We ran r2SCAN on orthorhombic Mg₂Pd₇Sb₂ (Imm2, No. 44) and found that its ωp is 4.46 eV, its vF,rms is 6.14 ×10⁵ m/s, its ρ0λ product is 15.6 ×10⁻¹⁶ Ω m², its ħω_p,min is 3.86 eV, its largest principal value of ωp is 4.82 eV and its ρλ product along the best axis is 13.1 ×10⁻¹⁶ Ω m². When orthorhombic In₃Se (Imma, No. 74) is calculated with r2SCAN+rVV10, the ωp is 4.78 eV, the vF,rms is 7.82 ×10⁵ m/s, the ρ0λ product is 18.2 ×10⁻¹⁶ Ω m², the ħω_p,min is 4.57 eV, the largest principal value of ωp is 5.13 eV and the ρλ product along the best axis is 15.1 ×10⁻¹⁶ Ω m².